DFT results

Within r2SCAN, Y₂Pd in I4/mmm is found to have a ⟨q_Bader⟩(Pd) of -2.00 e.